Simulation summary

- TiZn16Ge15As8P24 [P1]: r2SCANh unit cell volume (64 atoms) 1313 Å³
- C4 Mo1 Si2 Ti1 [P3m1, trigonal]: PET-OMat-S (machine-learned potential) conventional cell volume (Z = 2) 188.2 Å³